{"compound": "BaPdO3", "space_group": "P63mc", "system": "(10-10) surface, 9.8 Å film", "method": "HSE06", "surface energy per unit area [J m-2]": 0.48}
{"compound": "Au1 Ba2 Sn3", "space_group": "#69", "method": "r2SCAN", "wavelength at the reflectance minimum [nm]": 460, "dip reflectance [%]": 39}